Computed values

Task: estimate the HSE06 result for Cs3Ag2NiCl9 in P-3m1.
Answer: magnitude of the largest Ni magnetic moment within atomic spheres 1.62 μ_B

Task: estimate the r2SCAN+rVV10 result for P-3m1 Sb2Te(0001) on Cmcm NiB(111).
Answer: work per unit area to separate the interface into two free surfaces 1.04 J m-2, shortest film–substrate distance 2.30 Å and work function difference (Sb2Te minus NiB) -1.13 eV